| crystal | space group | theory | density of states at the Fermi level [per eV per atom] |
|---|---|---|---|
| LaPd3Ga4 | P4/mmm | DFT (r2SCAN) | 0.48 |
| orthorhombic VRhSi | No. 62 | DFT (r2SCAN) | 0.72 |